First-principles data

## Cs24Cr7O24(AsO4) (P1)
r2SCAN results
remark: the magnetic order is undecided
total magnetic moment: 3.0 μB/formula unit

## Co₂O₄H (P2/m)
r2SCAN results
total spin moment per formula unit: 1.00 μB

## TaReSi₄ (F222)
HSE06 results
net magnetic moment: 0.00 μB/formula unit

## NbVW₂ (Fm3̄m)
r2SCAN results
total spin moment: 0.00 μB per formula unit

## KFeGe₃O₈ (P1̄)
r²SCAN+U results
total magnetization per formula unit: 0.00 μ_B

## NdTiNbO₆ (P2₁2₁2₁)
r2SCAN results
remark: 4f moments left out
net moment: 0.00 μB/formula unit

## GdAgO2 (R-3m)
DD-RSH-CAM results
remark: other calculations of this phase find no net moment
magnetic moment: 7.0 μB/formula unit

## FePd₂Cu (Fmmm)
optB86b-vdW results
remark: another spin order may be lower
magnetic moment per formula unit: 3.74 μB

## Cr₂GeSeO₈ (Cmmm)
r²SCAN+U results
total magnetization per formula unit: 0.00 μ_B

## GeSi₂O₆ (I4̄2m)
PBE results
total spin moment: 0.00 μB/formula unit

## LiNbN2 (Fdd2)
r²SCAN+rVV10 results
net moment: 0.00 μB/formula unit

## MgIn₂N₂ (R3̄m)
r²SCAN+rVV10 results
magnetic moment: 0.00 μB per formula unit

## YbAs (ytterbium monoarsenide) (Fm3̄m)
rev-vdW-DF2 results
net moment: 0.00 μB/formula unit

## CsVCl3 (P63/mmc)
r²SCAN+rVV10 results
remark: doubtful: the run may have ended in a false, metastable or unconverged electronic or spin state; other calculations of this phase find no net moment
magnetic moment: 2.2 μB per formula unit

## Li₅PS₄Cl₂ (Amm2)
r2SCAN results
total spin moment per formula unit: 0.00 μB

## MgGa₂Te₂Cl₂ (P3m1)
r²SCAN+rVV10 results
total spin moment: 0.00 μB per formula unit

## K₃NiSiO₅ (Pc)
r2SCAN results
remark: the magnetic order is undecided
total magnetic moment: 1.0 μB per formula unit

## TiCoH₄ (P4/mmm)
r2SCAN results
net magnetic moment: 0.46 μB/formula unit

## wurtzite gallium monoarsenide (P6₃mc)
SCAN results
total moment μ_tot: 0.00 μB per formula unit

## Ca7MnPt2O12 (R32)
PBE+U results
remark: another spin order may be lower
total magnetic moment: 4.99 μB/formula unit

## Ba₂Sr₃O₅ (Immm)
r2SCAN results
total magnetic moment per formula unit: 0.00 μB

## MgScVS₄ (Imma)
r2SCAN results
total spin moment per formula unit: 0.00 μB

## Sr₃As₂O₄F₄ (P2₁/c)
HSE06 results
magnetic moment per formula unit: 0.00 μB

## Zr11O6 (P31m)
r2SCAN results
magnetic moment: 0.00 μB per formula unit